Q: What does r2SCAN+rVV10 give for SnCuIrMg (#216)?
A: The unit cell volume is 250.6 Å³, the number of formula units Z is 4 and the volume per atom is 15.66 Å³.

Task: estimate the r2SCAN result for MoCuK2F6 (#225).
Answer: unit cell volume (40 atoms) 598.0 Å³

Q: What does r2SCAN give for Al2Cu4TiSc (#141)?
A: The unit cell volume (32 atoms) is 446.7 Å³.

Q: What does PBEsol give for Al2In6N4AsP3 (#8)?
A: The volume of the unit cell is 670.7 Å³, the number of atoms in the cell is 32 and the volume per atom is 20.96 Å³.

Task: estimate the HSE06 result for Ta2CSi (#31).
Answer: volume of the conventional unit cell (Z = 2) 112.1 Å³ and volume per atom 14.01 Å³

Task: estimate the HSE06 result for low-cristobalite BeF2.
Answer: volume of the unit cell (12 atoms) 156.8 Å³

Task: estimate the LDA result for GaRh3Mg3 (#65).
Answer: cell volume V 435.1 Å³, number of formula units Z 4 and volume per atom 15.54 Å³

Q: What does r2SCAN give for Hf2ZrNi2Pt2As4 (Pm)?
A: The unit cell volume is 187.2 Å³ and the number of atoms in the cell is 11.